DFT results

crystal  symmetry  system  theory  remark  result  experiment
monoclinic GdTmCl6  C2, monoclinic  -  r2SCAN+rVV10  -  shortest Tm–Cl distance 2.59 Å; shortest Gd–Cl distance 2.67 Å  -
tetragonal Ag2SO4  I-42m, tetragonal  -  r²SCAN  -  convex hull distance ΔE_hull 26 meV atom⁻¹; crystal binding energy relative to isolated atoms 3.83 eV per atom; density 4.90 g/cm^3  Ag2SO4 (orthorhombic, Fddd): density = 5.45 g/cm³ (302.4 K)
tetragonal GeSi7C8  P-4m2, tetragonal  -  GGA-PBEsol  without LO-TO splitting  highest-frequency Γ mode without LO–TO splitting 935 1/cm  -
tetragonal WCrIr6  P4/mmm, tetragonal  -  r²SCAN  -  reflectance at 450 nm 64 %; reflectance at 550 nm 63 %; reflectance at 633 nm 61 %; reflectance at 650 nm 61 %  -
orthorhombic CuRhSnS4  Imma, orthorhombic  -  r²SCAN  -  stiffness coefficient c11 168 GPa; stiffness coefficient c12 52.8 GPa; stiffness coefficient c13 71.3 GPa; stiffness coefficient c22 162 GPa; stiffness coefficient c23 68.3 GPa; stiffness coefficient c33 149 GPa  -
tetragonal La2Cd2SbPO2  P4mm, tetragonal  -  r2SCAN + SOC  -  SOC-induced valence-band spin splitting 0.00 meV; valence-band linear Rashba/Dresselhaus spin-splitting coefficient 0.11 eV Å; energy separation of the spin-split conduction bands 0.00 meV; conduction-band spin-splitting coefficient α 0.12 eV Å  -
orthorhombic LaMg4  Immm, orthorhombic  -  r²SCAN  -  spectral width of the hyperbolic regime 0.00 eV; mean imaginary dielectric constant ε₂ due to interband transitions at wavelengths of 800 to 2500 nm 51  -
monoclinic Ca5MgSe6  C2/m, monoclinic  electron carriers  r2SCAN + SOC  -  Seebeck coefficient (1e+18 cm⁻³ doping, 300 K) -498 μV K⁻¹; Seebeck coefficient (1e+19 cm⁻³ doping, 300 K) -302 μV K⁻¹; Seebeck coefficient (1e+20 cm⁻³ doping, 300 K) -127 μV K⁻¹; Seebeck coefficient (1e+21 cm⁻³ doping, 300 K) -29 μV K⁻¹  -
rhombohedral In7N3Sb4  R3, rhombohedral  -  PET-OMat-S (machine-learned potential)  -  single-crystal elastic constant C44 20.67 GPa; isotropic Poisson ratio (VRH) 0.314; speed of sound (longitudinal, polycrystalline) 3.826 km/s; vt (polycrystal) 1.994 km/s; Debye characteristic temperature from elastic data 225.8 K  -
Zr3Mn2Si3  Cmcm  -  r²SCAN  -  V/N 16.7 Å³ per atom  -
monoclinic C6H4CdNO5P  P21/c, monoclinic  -  r2SCAN+rVV10 shifted to the HSE06 gap  -  long-wavelength refractive index 1.76; electronic dielectric constant 3.09; index of refraction at 589 nm 1.80; Δn (long-wavelength limit) 0.198; birefringence at a wavelength of 589 nm 0.218; Abbe's number 28  -
monoclinic BeP2O6  P21/c, monoclinic  -  HSE  -  calculated smallest valence-to-conduction band separation at the same k-point 8.24 eV; calculated E_gap with SO coupling 8.21 eV  -
tetragonal Sc2ZrZn5  I4/mmm, tetragonal  -  r²SCAN  -  V/N 17.1 Å³ per atom  -
monoclinic C4H12Al2B12Cl12  P21/c, monoclinic  at p = 1 GPa  HSE06+D3  -  calculated energy gap 4.46 eV  -
monoclinic InVSe3  P21/m, monoclinic  -  r²SCAN  -  mean-field ordering temperature 1220 K; Weiss temperature 1220 K; magnon bandwidth 508 meV  -
monoclinic NaCa3Mn8O16  Pm, monoclinic  -  r2SCAN+U  -  density 4.66 g/cm^3; energy relative to competing phases 50 meV atom⁻¹; N(EF) 0.11 per eV per atom  -
rhombohedral KScS2  R-3m, rhombohedral  temp. 600 K  r²SCAN  -  phonon frequency below which 50% of the heat is carried for a grain size of 100 nm 106 1/cm; phonon frequency below which 90% of the heat is carried for a grain size of 100 nm 245 1/cm  -
rhombohedral HgGaSbS  R3m, rhombohedral  -  SevenNet-l3i5 (machine-learned potential)  -  formation energy -0.22 eV per atom  -
hexagonal Ta2Zn4N  P63/mmc, hexagonal  -  r²SCAN  -  V/N 14.1 Å³ per atom  -
NaLi2CuH4  I-42m  -  r²SCAN  -  zz component of the H electric-field-gradient tensor in its principal axis system 0.63 ×10²¹ V/m²; H quadrupolar asymmetry parameter ηQ 0.39; H quadrupolar coupling constant CQ (absolute value) 0.044 MHz; frequency of the uppermost H NQR line 0.037 MHz  -
hexagonal Zr3AlN2  P63/mmc, hexagonal  tin substitutional on zirconium (Sn_Zr) (6-fold site), 1 out of 24  r²SCAN  doubtful: the cell's symmetry or starting geometry may have kept it from a lower structure  a-axis lattice constant 3.254 Å; unit cell dimension c 19.77 Å; average nearest-neighbor distance at the 6-coordinate dopant site 2.471 Å; volume change per atom 1.495 %  -
orthorhombic Zn2SnSiN4  Pmn21, orthorhombic  -  r2SCAN shifted to the HSE06 gap  -  long-wavelength refractive index 2.26; electronic dielectric constant 5.10; index of refraction at 589 nm 2.35; Δn (long-wavelength limit) 0.043; birefringence at a wavelength of 589 nm 0.052; direct absorption onset at α = 1 μm⁻¹ 2.72 eV  -
tetragonal Ag2ZnSnTe4  I-42m, tetragonal  -  r2SCAN+rVV10  -  rms thermal displacement of Ag atoms parallel to c at 298 K 0.186 Å; rms vibrational amplitude of silver in a direction perpendicular to c at 298 K 0.183 Å; rms thermal displacement of Zn atoms parallel to c at 298 K 0.148 Å; rms vibrational amplitude of zinc in a direction perpendicular to c at 298 K 0.141 Å; rms thermal displacement of Sn atoms parallel to c at 298 K 0.124 Å; rms vibrational amplitude of tin in a direction perpendicular to c at 298 K 0.119 Å  -
triclinic Bi4O7 (110) surface  P-1, triclinic  -  r2SCAN+rVV10  -  surface electron affinity χ from a semilocal functional 3.20 eV; depth of the valence band maximum below the vacuum level in semilocal DFT 4.89 eV  -
hexagonal Cr4ZnGaC2  P-6m2, hexagonal  -  r²SCAN  the magnetic order is undecided  maximum magnetic moment on an individual atom 2.00 μB; magnetic polarization J 0.06 T; absolute DOS spin polarization at EF 34 %; energy of the lowest non-ferromagnetic order relative to the ferromagnetic state -82 meV per magnetic atom  -
monoclinic KH2PO2  C2/c, monoclinic  -  r²SCAN  -  highest polar LO phonon frequency 2376 1/cm  -
rhombohedral BaTiO3  R3m, rhombohedral  -  r²SCAN  -  Ba-projected mean phonon frequency 119 1/cm; Ti-projected mean phonon frequency 310 1/cm; O-projected mean phonon frequency 391 1/cm  -
monoclinic KP2HS6  C2/c, monoclinic  -  r2SCAN+rVV10  -  formation energy -0.45 eV per atom  -
CuGa3Cr8Se16  P-4m2  -  r²SCAN  -  N(EF) 0.24 per eV per atom  -
triclinic Fe2I5Br  P1, triclinic  -  r2SCAN+U+rVV10  -  convex hull distance ΔE_hull 131 meV atom⁻¹; density 4.49 g/cm^3; energy of formation including the spin-orbit interaction -0.262 eV per atom  -
monoclinic Ba3Ga4Si2  C2/m, monoclinic  -  r²SCAN  -  ħω_p 2.4 eV; rms Fermi velocity √⟨v_F²⟩ 0.37 ×10⁶ m/s; logarithmic average phonon frequency ω_log 11 meV; root-mean-square phonon energy ħω_2 weighted by electron–phonon coupling 14 meV; λ⟨ω²⟩ 130 meV²; phonon energy at which the cumulative electron-phonon coupling λ(ω) reaches half its total 9.2 meV  -
monoclinic SnSi4Ge2C  Pm, monoclinic  +2% isotropic strain within the (001) plane  PET-OMAD-S (machine-learned potential)  -  energy relative to the unstrained structure 7.342 meV atom⁻¹; direction-averaged in-plane stress σip (positive for tension) 3.030 GPa  -